DFT results

When Ba<sub>5</sub>(AsO<sub>4</sub>)<sub>3</sub>Cl (space group P6<sub>3</sub>/m) is calculated with DFT (r2SCAN), the size of the Cl NMR quadrupolar coupling C<sub>Q</sub> is 4.98 MHz and the highest zero-field quadrupole resonance frequency of the Cl nuclei is 2.49 MHz. We ran rVV10 on CoFI (space group P2<sub>1</sub>/m) (remark: without LO-TO splitting) and found that its highest phonon wavenumber at q = 0 (without LO–TO splitting) is 349 cm-1. When SrB<sub>2</sub>C<sub>2</sub> (space group I4/mcm) is calculated with DFT (r2SCAN), the m<sub>e</sub>* is 0.82 mₑ. When ScFe5Ga7 (space group Imm2) is calculated with r2SCAN + SOC, the μ₀M_spin is 0.71 T. When YTaO<sub>4</sub>(001) with a SnO(001) overlayer is calculated with r2SCAN+rVV10, the work of separation is 0.71 J m-2, the closest atomic contact across the interface is 2.94 Å and the interfacial dipole energy is -0.51 eV. We ran DFT (r2SCAN) on a neutral Sn vacancy in Ag3SnP7 (space group P21/m) (Sn-rich) and found that its defect formation energy (no ionic relaxation) is 3.08 eV and its change in total magnetization is 0.0 Bohr magnetons. We ran DFT (r2SCAN) on Nb2C (space group Pnnm) and found that its average volume per atom is 14.0 Å³/atom. When interstitial H (H<sub>i</sub>) in AlSb is calculated with the study of a defect (r2SCAN, against HSE06's band edges), the defect formation energy E<sub>f</sub> (E<sub>F</sub> at midgap, most favorable chemical potentials) is 1.74 eV. When BaInSiH (space group P3m1) is calculated with r2SCAN + SOC, the spin splitting of the valence band is 0.00 meV, the conduction-band spin splitting is 11 meV and the CB spin-splitting coefficient α is 0.57 eV Å. We ran hybrid DFT (HSE06) on interstitial H (H<sub>i</sub>) in 2H-WSe<sub>2</sub> (remark: shallow levels aren't counted) and found that its highest thermodynamically stable charge state is 1 e and its q<sub>min</sub> (most negative stable charge) is 0 e. When K3AsSe3 (space group P213) is calculated with DFT (r2SCAN), the bulk modulus B is 15 GPa. When La<sub>6</sub>ZrO<sub>12</sub> (space group R-3) is calculated with DFT (r2SCAN), the ρλ along the worst axis is 143 ×10⁻¹⁶ Ω m² and the transport spin polarisation is -100 %.